{"formula": "HgCd2Se3", "sg": "#9", "xc": "r2SCAN with spin–orbit coupling", "remark": "The undoped crystal's own electrons and holes change the coefficient by 10 μV/K or more up to 10¹⁸ per cm³ at 600 K and up to 10¹⁹ at 900 K, and the second set's often at heavier doping and lower temperature too. Those values, of which some even have their sign reversed, hang on the gap, and on giving electrons and holes the same relaxation time. r2SCAN usually makes a gap too narrow. HSE06 gives these bands a gap of 0.81 eV", "undoped Seebeck coefficient at 300 K [uV/K]": -517, "undoped Seebeck coefficient at 600 K [uV/K]": -253, "undoped Seebeck coefficient at 900 K [uV/K]": -169}
{"formula": "ZnSe(001) with a Ni2In overlayer", "xc": "r2SCAN with HSE06 band edges", "remark": "this method failed its lab check", "Schottky barrier to the conduction band [eV]": 0.97, "Schottky barrier to the valence band [eV]": 1.32}